{"compound": "NiV₄S₈", "space_group": "P1̄", "method": "DFT-HSE06", "largest principal hole effective mass [m_e]": 2.5}
{"compound": "a-Ga₀.₅₂In₀.₃₅W₀.₁₃O₁.₆₉₅", "method": "DFT-r2SCAN", "remark": "a learned potential made the glass", "static k value": 14.472}